r²SCAN+rVV10 predicts that FeTaTe3 [P2_1/m] has a vibrational entropy (50 K) of 29.0 J/(mol K), a vibrational entropy (100 K) of 79.0 J/(mol K), a vibrational entropy (200 K) of 151.5 J/(mol K), a vibrational entropy (298 K) of 198.0 J/(mol K), a vibrational entropy (600 K) of 283.5 J/(mol K) and a vibrational entropy (1000 K) of 346.5 J/(mol K).
r²SCAN+U gives BaFe2(P2O7)F2 [Pmmn] a vibrational entropy (50 K) of 21 J/(mol K), a vibrational entropy (100 K) of 78 J/(mol K), a vibrational entropy (200 K) of 192 J/(mol K), a vibrational entropy (298 K) of 283 J/(mol K), a vibrational entropy (600 K) of 482 J/(mol K) and a vibrational entropy (1000 K) of 647 J/(mol K).
r²SCAN+rVV10 gives BPSe4 [I222] a vibrational entropy (50 K) of 33.6 J/(mol K), a vibrational entropy (100 K) of 77.4 J/(mol K), a vibrational entropy (200 K) of 142.8 J/(mol K), a vibrational entropy (298 K) of 190.2 J/(mol K), a vibrational entropy (600 K) of 285.6 J/(mol K) and a vibrational entropy (1000 K) of 359.4 J/(mol K).
r²SCAN predicts that BaBi2Ga2O7 [C2] has a vibrational entropy (50 K) of 50 J/(mol K), a vibrational entropy (100 K) of 121 J/(mol K), a vibrational entropy (200 K) of 236 J/(mol K), a vibrational entropy (298 K) of 324 J/(mol K), a vibrational entropy (600 K) of 508 J/(mol K) and a vibrational entropy (1000 K) of 655 J/(mol K).
r²SCAN predicts that Cs2SnGe3O9 [P63/m] has a vibrational entropy (50 K) of 44 J/(mol K), a vibrational entropy (100 K) of 120 J/(mol K), a vibrational entropy (200 K) of 255 J/(mol K), a vibrational entropy (298 K) of 358 J/(mol K), a vibrational entropy (600 K) of 582 J/(mol K) and a vibrational entropy (1000 K) of 762 J/(mol K).
r²SCAN predicts that D019 Fe3Sn [P63/mmc] has a vibrational entropy (50 K) of 12.0 J/(mol K), a vibrational entropy (100 K) of 42.4 J/(mol K), a vibrational entropy (200 K) of 95.6 J/(mol K), a vibrational entropy (298 K) of 132.0 J/(mol K), a vibrational entropy (600 K) of 199.2 J/(mol K) and a vibrational entropy (1000 K) of 249.6 J/(mol K).
r²SCAN+rVV10 predicts that BaCa2Se3 [P-3m1] has a vibrational entropy (50 K) of 26.4 J/(mol K), a vibrational entropy (100 K) of 85.2 J/(mol K), a vibrational entropy (200 K) of 172.8 J/(mol K), a vibrational entropy (298 K) of 229.2 J/(mol K), a vibrational entropy (600 K) of 331.2 J/(mol K) and a vibrational entropy (1000 K) of 407.4 J/(mol K).
r²SCAN predicts that Ca2CuO2F2 [I4/mmm] has a vibrational entropy (50 K) of 6.3 J/(mol K), a vibrational entropy (100 K) of 32.9 J/(mol K), a vibrational entropy (200 K) of 99.4 J/(mol K), a vibrational entropy (298 K) of 154.7 J/(mol K), a vibrational entropy (600 K) of 266.0 J/(mol K) and a vibrational entropy (1000 K) of 352.8 J/(mol K).
r²SCAN gives NdPO4 [P21/c] a vibrational entropy (50 K) of 6.6 J/(mol K), a vibrational entropy (100 K) of 27.0 J/(mol K), a vibrational entropy (200 K) of 69.0 J/(mol K), a vibrational entropy (298 K) of 105.0 J/(mol K), a vibrational entropy (600 K) of 186.6 J/(mol K) and a vibrational entropy (1000 K) of 256.2 J/(mol K).
r²SCAN gives BeSiP2 [I-42d] a vibrational entropy (50 K) of 1.6 J/(mol K), a vibrational entropy (100 K) of 11.2 J/(mol K), a vibrational entropy (200 K) of 38.4 J/(mol K), a vibrational entropy (298 K) of 64.4 J/(mol K), a vibrational entropy (600 K) of 123.6 J/(mol K) and a vibrational entropy (1000 K) of 172.4 J/(mol K).
r²SCAN+U gives VMoO5 [Cm] a vibrational entropy (50 K) of 7.0 J/(mol K), a vibrational entropy (100 K) of 28.0 J/(mol K), a vibrational entropy (200 K) of 79.1 J/(mol K), a vibrational entropy (298 K) of 124.6 J/(mol K), a vibrational entropy (600 K) of 225.4 J/(mol K) and a vibrational entropy (1000 K) of 308.7 J/(mol K).
r²SCAN predicts that BaPdSn3 [I4mm] has a vibrational entropy (50 K) of 38.0 J/(mol K), a vibrational entropy (100 K) of 97.5 J/(mol K), a vibrational entropy (200 K) of 175.0 J/(mol K), a vibrational entropy (298 K) of 223.5 J/(mol K), a vibrational entropy (600 K) of 309.5 J/(mol K) and a vibrational entropy (1000 K) of 373.0 J/(mol K).